{"formula": "Tl2SbBr", "sg": "P-6m2, no. 187", "xc": "rev-vdW-DF2", "unit cell volume (Z = 2) [Å³]": 341.4, "volume per atom [Å³]": 42.67}
{"formula": "Ga4P3As", "sg": "Amm2, no. 38", "xc": "GGA-PBE", "unit cell volume [Å³]": 351.4, "number of formula units Z": 2, "volume per atom [Å³]": 21.96}
{"formula": "EuPdTeO6", "sg": "P312, no. 149", "xc": "r2SCAN meta-GGA", "unit cell volume [Å³]": 121.6, "number of atoms in the cell": 9, "volume per atom [Å³]": 13.51}
{"formula": "Ruddlesden-Popper Ba2ZrS4", "xc": "HSEsol", "unit cell volume (14 atoms) [Å³]": 378.7}
{"formula": "SrZnSi", "sg": "P63/mmc, no. 194", "xc": "MACE-MPA-0 (machine-learned potential)", "unit cell volume [Å³]": 145.7, "number of formula units Z": 2}
{"formula": "arsenic dioxide (AsO2)", "sg": "Im-3m, no. 229", "xc": "r²SCAN+D3(BJ)", "unit cell volume [Å³]": 398.3, "number of formula units Z": 12}
{"formula": "Cs3SbO4", "sg": "Pmmn, no. 59", "xc": "r2SCAN meta-GGA", "unit cell volume (Z = 2) [Å³]": 408.5, "volume per atom [Å³]": 25.53}
{"formula": "A15 Ta3Pt", "xc": "r2SCAN meta-GGA", "unit cell volume (8 atoms) [Å³]": 138.1}
{"formula": "TiVW", "sg": "P4/nmm, no. 129", "xc": "vdW-DF2", "unit cell volume (Z = 2) [Å³]": 97.45}
{"formula": "In4BAs4Sb", "sg": "R3m, no. 160", "xc": "GGA-PBEsol", "unit cell volume (hexagonal axes) [Å³]": 794.3, "number of formula units Z": 3}
{"formula": "FeCoAl2", "sg": "P4/mmm, no. 123", "xc": "EAM (force field)", "unit cell volume [Å³]": 52.69, "number of atoms in the cell": 4}
{"formula": "CuHFCl", "sg": "R3m, no. 160", "xc": "r²SCAN+D3(BJ)-ATM", "unit cell volume (hexagonal axes, 12 atoms) [Å³]": 202.8, "volume per atom [Å³]": 16.90}
{"formula": "Bi2Sb4O8BrCl", "sg": "I4/mmm, no. 139", "xc": "GGA-PBEsol", "unit cell volume [Å³]": 521.1, "number of formula units Z": 2}
{"formula": "HgS", "sg": "P3m1", "xc": "HSE06 hybrid DFT", "unit cell volume (16 atoms) [Å³]": 415.6, "volume per atom [Å³]": 25.98}
{"formula": "Li2MgSnS4", "sg": "Pmn21, no. 31", "xc": "r²SCAN+rVV10", "unit cell volume (16 atoms) [Å³]": 350.7}
{"formula": "TaNb3Co12", "sg": "Pmm2, no. 25", "xc": "SevenNet-0 (machine-learned potential)", "unit cell volume [Å³]": 193.1, "number of formula units Z": 1, "volume per atom [Å³]": 12.07}
{"formula": "SrPtXe2F6", "sg": "Fm-3m", "xc": "r2SCAN meta-GGA", "unit cell volume [Å³]": 760.0, "number of formula units Z": 4}
{"formula": "MgPbSSe", "sg": "P-6m2", "xc": "SevenNet-0 (machine-learned potential)", "unit cell volume (Z = 2) [Å³]": 191.4}
{"formula": "Hf3SnO8", "sg": "P4/mmm, no. 123", "xc": "GGA-PBEsol", "unit cell volume (Z = 1) [Å³]": 127.9}
{"formula": "C7H19Cl2IrOP2", "sg": "Pc", "xc": "r²SCAN+rVV10", "unit cell volume (64 atoms) [Å³]": 697.0, "volume per atom [Å³]": 10.89}
{"formula": "Sr3RhP2", "sg": "Pnma, no. 62", "xc": "r²SCAN+rVV10", "unit cell volume [Å³]": 613.4, "number of formula units Z": 4}
{"formula": "CuAlTe2", "sg": "I-42d", "xc": "GGA-PBE", "unit cell volume (Z = 4) [Å³]": 450.6}
{"formula": "Fe3Pt2Cu", "sg": "Cmmm, no. 65", "xc": "r²SCAN+rVV10", "unit cell volume [Å³]": 157.2, "number of formula units Z": 2}
{"formula": "Ca10(AsO4)6S", "sg": "P-3, no. 147", "xc": "r2SCAN meta-GGA", "unit cell volume (41 atoms) [Å³]": 570.3}